First-principles data

Calculations on tetragonal PrPt3B (space group P4mm, tetragonal) with r²SCAN yield a volume-normalized absorption cross section of a small nanosphere in water (400–700 nm) of 12 μm²/μm³ and a volume-normalized absorption cross section of a small nanosphere in water (700–1350 nm) of 2.9 μm²/μm³.